DFT results

| Formula | Space group | Functional | Result |
|---|---|---|---|
| skutterudite CoSb<sub>3</sub> | - | r2SCANh | conventional cell volume (Z = 8) 734.7 Å³; volume per atom 22.96 Å³ |
| Ni<sub>2</sub>As | Fm-3m, #225 | PBEsol | conventional cell volume 157.2 Å³; number of atoms in the cell 12 |
| Hf<sub>3</sub>TiO<sub>8</sub> | I-42m, #121 | LDA | conventional cell volume (24 atoms) 250.8 Å³ |
| TiZrO<sub>4</sub> | Cmmm, #65 | WC | conventional cell volume (12 atoms) 138.6 Å³ |
| LaInZnSn | Pmmm, #47 | r2SCAN | conventional cell volume 101.8 Å³; number of formula units Z 1 |
| Y3Cu4As4O2 | I4/mmm | r2SCAN | conventional cell volume (26 atoms) 430.3 Å³ |
| BeSiSb2 | I-42d | AM05 | conventional cell volume 389.7 Å³; number of formula units Z 4 |
| SrCa3PtO6 | R-3c | r2SCAN | conventional cell volume (hexagonal axes, 66 atoms) 877.1 Å³ |
| InAl<sub>5</sub>N<sub>6</sub> | R3, #146 | PET-OMat-S (machine-learned potential) | conventional cell volume (hexagonal axes, 36 atoms) 410.8 Å³; volume per atom 11.41 Å³ |
| Ca<sub>2</sub>Zn<sub>3</sub> | Cmcm, #63 | r2SCAN | conventional cell volume (Z = 4) 468.6 Å³ |
| AuInI<sub>4</sub> | R-3m, #166 | optB88-vdW | conventional cell volume (hexagonal axes, 36 atoms) 1296 Å³ |
| Nb<sub>4</sub>C<sub>3</sub> | R3m, #160 | r2SCAN | conventional cell volume (hexagonal axes, Z = 3) 262.5 Å³; volume per atom 12.50 Å³ |